DFT results

crystal, symmetry, theory, conventional cell volume [Å³], number of formula units Z, volume per atom [Å³]
Sr2Zn4InAl3, P-4m2, r2SCAN meta-GGA, 214.2, 1, 21.42